First-principles data

At the rigid-ion Morse (force field) level, Mg3ZnSi2O8 in Cm (+1% uniaxial strain along [001]) shows a cell volume per atom of 9.1 Å^3/atom.
According to PET-OMat-S (machine-learned potential), NaAgHgGeSSe3 in P1 (+2% biaxial strain in the (010) plane) has a cell volume per atom of 28.0 Å^3/atom.
According to DFT-LDA, Ba2CuAu in P63/mmc (uniaxial [1-100] strain of +1.5%) has a cell volume per atom of 34.5 Å^3/atom.
At the PET-OMAD-S (machine-learned potential) level, Cs2K2HgSb2 in R-3m shows a cell volume per atom of 48.2 Å^3/atom.
At the r2SCAN+rVV10 level, ScGaTe2 in R-3m shows a cell volume per atom of 27.6 Å^3/atom.
At the MS1 level, CsIH6 in R-3m shows a cell volume per atom of 20.6 Å^3/atom.
According to HISS, SrHfAu2 in P4/mmm has a cell volume per atom of 23.3 Å^3/atom.
According to PET-OMAD-S (machine-learned potential), CdZn5SSe5 in Cm has a cell volume per atom of 22.7 Å^3/atom.
At the r²SCAN level, Hf2Se in P63/mmc shows a cell volume per atom of 20.9 Å^3/atom.
At the r²SCAN level, NaNi4Cd8 in I4/mmm shows a cell volume per atom of 17.8 Å^3/atom.
According to r²SCAN, Ni9Si4B2 in I-42m has a cell volume per atom of 10.1 Å^3/atom.
According to r2SCAN+rVV10, CmTeI in Pmmn has a cell volume per atom of 39.7 Å^3/atom.
According to r2SCAN+D3(BJ), C3H12AlN in R3m has a cell volume per atom of 9.2 Å^3/atom.
According to rev-vdW-DF2, PtAl in R-3m has a cell volume per atom of 17.2 Å^3/atom.
At the r²SCAN level, ScZrAs2 in R-3m shows a cell volume per atom of 20.3 Å^3/atom.
At the r²SCAN level, CsSi2O4(OH) in C2/m shows a cell volume per atom of 16.1 Å^3/atom.
At the r²SCAN level, Hf6GeAs2 in P3 shows a cell volume per atom of 19.1 Å^3/atom.
At the r2SCAN+rVV10 level, K3InCl4 in Cmmm shows a cell volume per atom of 30.7 Å^3/atom.
At the GGA-PBEsol level, CsRbLiSb in P21/m shows a cell volume per atom of 39.8 Å^3/atom.
At the r²SCAN level, HoRh3B2 in P6/mmm shows a cell volume per atom of 13.0 Å^3/atom.
According to r²SCAN, Ca4HfTa3N8 in R-3m has a cell volume per atom of 12.2 Å^3/atom.
At the DFT-LDA level, Ba2SrMgS4 in Cmmm shows a cell volume per atom of 26.9 Å^3/atom.
At the BEEF-vdW level, Sr3SnS in Pm-3m shows a cell volume per atom of 37.0 Å^3/atom.
At the r2SCAN+rVV10 level, Sr3Pd2Sb3 in Cmcm shows a cell volume per atom of 26.7 Å^3/atom.